DFT results

ZrTaAu (space group P4/nmm, #129) by DFT (r2SCAN) → E_f -0.3 eV atom⁻¹